With r²SCAN + spin-orbit coupling, we obtain for hole carriers in CuGeSe7Y3 (P63) a thermopower S with 1e+18 carriers/cm³ at 600 K of 601 μV K⁻¹, a thermopower S with 1e+19 carriers/cm³ at 600 K of 404 μV K⁻¹, a thermopower S with 1e+20 carriers/cm³ at 600 K of 218 μV K⁻¹ and a thermopower S with 1e+21 carriers/cm³ at 600 K of 72 μV K⁻¹.

With HSE06 + spin-orbit coupling, we obtain for hole carriers in Bi6O18TeTi3 (P1) a thermopower S with 1e+18 carriers/cm³ at 600 K of 774 μV K⁻¹, a thermopower S with 1e+19 carriers/cm³ at 600 K of 576 μV K⁻¹, a thermopower S with 1e+20 carriers/cm³ at 600 K of 377 μV K⁻¹ and a thermopower S with 1e+21 carriers/cm³ at 600 K of 179 μV K⁻¹.

With r²SCAN + spin-orbit coupling, we obtain for CB electrons in AgPRb2S4 (P-1) a thermopower S with 1e+18 carriers/cm³ at 600 K of -667 μV K⁻¹, a thermopower S with 1e+19 carriers/cm³ at 600 K of -469 μV K⁻¹, a thermopower S with 1e+20 carriers/cm³ at 600 K of -273 μV K⁻¹ and a thermopower S with 1e+21 carriers/cm³ at 600 K of -96 μV K⁻¹.

Calculations on CB electrons in Ag2KS4Sb (I-42m) with r²SCAN + spin-orbit coupling (remark: The undoped crystal's own electrons and holes change the coefficient by 10 μV/K or more up to 10¹⁸ per cm³ at 900 K, and the second set's often at heavier doping and lower temperature too. Those values hang on the gap, and on giving electrons and holes the same relaxation time. r2SCAN usually makes a gap too narrow. HSE06 gives these bands a gap of 1.28 eV) yield a thermopower S with 1e+18 carriers/cm³ at 600 K of -415 μV K⁻¹, a thermopower S with 1e+19 carriers/cm³ at 600 K of -226 μV K⁻¹ and a thermopower S with 1e+20 carriers/cm³ at 600 K of -79 μV K⁻¹.

With HSE06 + spin-orbit coupling, we obtain for hole carriers in α-Bi2O3 (P21/c) a thermopower S with 1e+18 carriers/cm³ at 600 K of 683 μV K⁻¹, a thermopower S with 1e+19 carriers/cm³ at 600 K of 485 μV K⁻¹, a thermopower S with 1e+20 carriers/cm³ at 600 K of 291 μV K⁻¹ and a thermopower S with 1e+21 carriers/cm³ at 600 K of 128 μV K⁻¹.

Calculations on holes in TaIrSi (Pnma) with r²SCAN + spin-orbit coupling (remark: The undoped crystal's own electrons and holes change the coefficient by 10 μV/K or more up to 10²¹ per cm³ at 300 K, up to 10²¹ at 600 K and up to 10²¹ at 900 K, and the second set's often at heavier doping and lower temperature too. Those values, of which some even have their sign reversed, hang on the overlap, and on giving electrons and holes the same relaxation time. HSE06 gives these bands no gap) yield a thermopower S with 1e+18 carriers/cm³ at 600 K of -2 μV K⁻¹, a thermopower S with 1e+19 carriers/cm³ at 600 K of -2 μV K⁻¹, a thermopower S with 1e+20 carriers/cm³ at 600 K of -2 μV K⁻¹ and a thermopower S with 1e+21 carriers/cm³ at 600 K of 1 μV K⁻¹.

Calculations on hole carriers in Ba2LiSi3 (Fddd) with HSE06 + spin-orbit coupling yield a thermopower S with 1e+19 carriers/cm³ at 600 K of 100 μV K⁻¹, a thermopower S with 1e+20 carriers/cm³ at 600 K of 266 μV K⁻¹ and a thermopower S with 1e+21 carriers/cm³ at 600 K of 79 μV K⁻¹.

With HSE06 + spin-orbit coupling, we obtain for hole carriers in AlN (R3m) a thermopower S with 1e+18 carriers/cm³ at 600 K of 753 μV K⁻¹, a thermopower S with 1e+19 carriers/cm³ at 600 K of 556 μV K⁻¹, a thermopower S with 1e+20 carriers/cm³ at 600 K of 361 μV K⁻¹ and a thermopower S with 1e+21 carriers/cm³ at 600 K of 186 μV K⁻¹.